According to BLYP, Ni3Cu (I4/mmm) has a total magnetic moment per formula unit of 1.51 μB.
According to r2SCAN meta-GGA, Bi2FeS4 (Pnma) has a magnetic moment per formula unit of 0.00 μB.
According to r²SCAN+rVV10, CsNb2O4F3 (Fmm2) has a total magnetic moment per formula unit of 0.00 μB.
At the r²SCAN+U level, Cu3InO6 (Cmmm) shows a magnetic moment of 0.00 μB per formula unit.
According to BLYP, Ba2TiMnO6 (P4/mmm) (remark: not the ground state) has a total spin moment of 3.00 μB per formula unit.
At the r2SCAN meta-GGA level, CoAuZn5 (P4/mmm) shows a magnetic moment per formula unit of 0.00 μB.
According to r²SCANh, KBiNb4O4F16 (Pnn2) has a total spin moment of 0.00 μB per formula unit.
At the r2SCAN meta-GGA level, NiMn(CN)2 (R-3m) shows a magnetic moment of 0.00 μB/formula unit.
At the r2SCAN meta-GGA level, Y7InN7 (P4/nmm) shows a total magnetic moment of 0.00 μB/formula unit.
At the r²SCAN+rVV10 level, TeSeO4 (Pmc21) shows a total magnetic moment of 0.00 μB per formula unit.
According to DFT (PBEsol), Ca2MnWO6 (P21/c) (remark: other calculations of this phase find no net moment) has a total magnetic moment per formula unit of 5.00 μB.
According to r2SCAN meta-GGA, Mn2Co3NiGe2 (P-4m2) has a total spin moment per formula unit of 11.00 μB.
At the revPBE level, PbFeO2 (P4/mmm) (remark: another spin order may be lower) shows a total magnetic moment per formula unit of 3.16 μB.
At the r2SCAN meta-GGA level, LuNi (Pnma) shows a net magnetic moment of 0.00 μB/formula unit.
At the r2SCAN meta-GGA level, PmPd4Hg (F-43m) (remark: 4f moments left out) shows a total spin moment of 0.00 μB per formula unit.
According to r2SCAN meta-GGA, Pr2NiZn (P21/m) (remark: 4f moments left out) has a magnetic moment of 0.00 μB per formula unit.
At the r2SCAN meta-GGA level, Rb6(PF6)F6 (R-3) shows a net moment per formula unit of 1.00 μB.
According to r²SCAN+U, Ca2CoO3 (Fddd) (remark: the magnetic order is undecided) has a net moment of 3.0 μB/formula unit.
At the r2SCAN meta-GGA level, TbAl2Ge2 (P-3m1) (remark: 4f moments left out) shows a total magnetic moment of 0.00 μB per formula unit.
At the r²SCAN+U level, Cs2MnBr2Cl4 (I4/mmm) shows a magnetic moment of 0.00 μB per formula unit.
At the r2SCAN meta-GGA level, MnVS2 (R-3m) shows a total magnetic moment per formula unit of 0.00 μB.
According to r²SCANh, CdZnSiTe4 (I-4) has a total magnetic moment of 0.00 μB/formula unit.
At the r²SCANh level, HgSi2O5 (P1) shows a magnetic moment per formula unit of 0.00 μB.
According to r²SCAN+rVV10, K3InBi2 (Ibam) has a total spin moment of 0.00 μB per formula unit.